{"formula": "La4Sn2Bi", "sg": "I-42d", "xc": "DFT-r2SCAN", "volume of the conventional unit cell (Z = 4) [Å³]": 959.0}
{"formula": "PbPt35S36", "sg": "Pmm2, No. 25", "xc": "r2SCANh", "unit cell volume (72 atoms) [Å³]": 1354, "volume per atom [Å³]": 18.80}
{"formula": "LiNdS2", "sg": "Pmma, No. 51", "xc": "DFT-r2SCAN", "unit cell volume (16 atoms) [Å³]": 366.2}
{"formula": "cubic perovskite thallium manganese fluoride", "xc": "MACE-MPA-0 (machine-learned potential)", "remark": "not the ground state", "unit-cell volume (5 atoms) [Å³]": 80.91}
{"formula": "Pb4CdTe5", "sg": "I4/mmm, No. 139", "xc": "DFT-PBEsol", "conventional cell volume (Z = 2) [Å³]": 644.3}
{"formula": "Li3Ag8", "sg": "C2/m", "xc": "DFT-r2SCAN", "cell volume V [Å³]": 363.8, "number of formula units Z": 2}
{"formula": "TiNi2P2", "sg": "P-3m1, No. 164", "xc": "DFT-r2SCAN", "unit cell volume (Z = 1) [Å³]": 66.16, "volume per atom [Å³]": 13.23}
{"formula": "GaAl2N2As", "sg": "P21, No. 4", "xc": "N12", "conventional cell volume (12 atoms) [Å³]": 160.4}
{"formula": "GaAl2As3", "sg": "C2221, No. 20", "xc": "GFN1-xTB (tight binding)", "unit cell volume (24 atoms) [Å³]": 538.3}
{"formula": "Rb2ZnGeSe4", "sg": "I-42m, No. 121", "xc": "PET-OMAD-S (machine-learned potential)", "unit cell volume [Å³]": 436.0, "number of formula units Z": 2}
{"formula": "TaN", "sg": "P-62m", "xc": "DFT-PBEsol", "unit cell volume (6 atoms) [Å³]": 67.28}
{"formula": "HfTi2S", "sg": "Cmcm, No. 63", "xc": "DFT-r2SCAN", "volume of the conventional unit cell (16 atoms) [Å³]": 257.4}